Calculated properties

crystal, space group, functional, remark, result
GeS2Sn, "Cm, no. 8", r2SCAN meta-GGA, doubtful: it relaxed to a cell whose proportions differ from the given one's by over 8%, enthalpy of formation -0.3 eV per atom
CsGeORbSSe, "C2/m, no. 12", r²SCAN+rVV10, -, principal EFG component Vzz at the Cs site 8.62 ×10²¹ V/m²; electric field gradient asymmetry η at the cesium nucleus 0.64; absolute value of eQV_zz/h at the cesium nucleus 0.715 MHz; maximum cesium nuclear quadrupole resonance (NQR) frequency 0.147 MHz; principal EFG component Vzz at the Rb site 3.60 ×10²¹ V/m²; electric field gradient asymmetry η at the rubidium nucleus 0.01
CsGaTe2, "I-42d, no. 122", r2SCAN meta-GGA, -, compression modulus 20 GPa
AtCl3, Cmc21, r²SCAN+SOC, -, r²SCAN energy gap with spin-orbit interaction 1.62 eV